With DFT (r2SCAN), we obtain for CdAlInSeTe3 (space group P1) a mean separation ⟨d⟩ between indium and its 4 closest neighbors of 2.767 Å.